With r2SCAN+rVV10, we obtain for a self-trapped hole polaron in InAl₃Sb₄ in P-43m (remark: no self-trapped carrier was found) a trapping energy of 0.00 eV.
Calculations on a self-trapped hole polaron in ZnO with r2SCAN (remark: no self-trapped carrier was found) yield a trapping energy of 0.00 eV.